Calculated properties

Compound  Space group  Theory  Remark  Result
Ba2BiTaSe6  #225  MACE-MPA-0 (machine-learned potential)  -  cell volume V (40 atoms) 1264 Å³
Mg2CuSb2  #122  r2SCAN  -  conventional cell volume (Z = 4) 447.6 Å³
zinc-blende cadmium(II) selenide  -  LDA  -  volume of the conventional unit cell (8 atoms) 215.8 Å³
NbWS2Se2  #8  PBE+D3(BJ)  -  cell volume (Z = 2) 226.9 Å³
CoFe  #67  EAM (force field)  -  cell volume (8 atoms) 90.98 Å³; volume per atom 11.37 Å³
GeSi5  #156  Tersoff (force field)  -  unit cell volume 122.6 Å³; number of atoms in the cell 6; volume per atom 20.44 Å³
β-CdTeO3  Pnma  vdW-DF-cx  -  unit cell volume (Z = 16) 1175 Å³
Ba3Zn2O5  #63  r2SCAN  -  unit cell volume (Z = 4) 699.6 Å³
BaSr8  #139  r2SCAN  -  unit cell volume 1052 Å³; number of formula units Z 2
Hf4C  Pm-3m  r2SCAN  -  unit-cell volume 94.45 Å³; number of atoms in the cell 5
BaMnNiAs2  #22  r2SCAN  doubtful  volume of the unit cell (Z = 4) 428.0 Å³
ThTeF2  #59  SCAN  -  conventional cell volume (Z = 2) 154.5 Å³
PuTa2Rh9  #164  PET-OMat-S (machine-learned potential)  -  volume of the conventional unit cell (Z = 1) 181.1 Å³
Sn2S3Se  P3m1  rev-vdW-DF2  -  unit cell volume 136.5 Å³; number of formula units Z 1
MgAg3In3  #148  PBEsol  -  cell volume (hexagonal axes, 42 atoms) 909.1 Å³
Sr3Cu2O4F2  I4/mmm  r2SCAN  -  unit cell volume 302.7 Å³; number of atoms in the cell 22; volume per atom 13.76 Å³
CSi3  #156  Tersoff (force field)  -  unit cell volume (Z = 2) 117.0 Å³
Mn3GaP  #221  SevenNet-l3i5 (machine-learned potential)  not the ground state  unit cell volume (Z = 1) 76.49 Å³; volume per atom 15.30 Å³
AuSn  #139  optB88-vdW  -  volume of the unit cell (8 atoms) 191.9 Å³
Sr3Ga2N4  C2/c  r2SCAN  -  volume of the conventional unit cell (36 atoms) 563.4 Å³; volume per atom 15.65 Å³
Hg4SSeTe2  Ama2  r2SCAN  -  cell volume V 1010 Å³; number of atoms in the cell 32
Li2AgAsSe2S2  #42  r2SCAN  -  conventional cell volume (Z = 4) 721.2 Å³
L12 Ni3Fe  #221  PET-OMat-S (machine-learned potential)  -  volume of the conventional unit cell (4 atoms) 44.03 Å³; volume per atom 11.01 Å³
RbZn2AsH2  #63  r2SCAN  -  cell volume V 496.8 Å³; number of formula units Z 4; volume per atom 20.70 Å³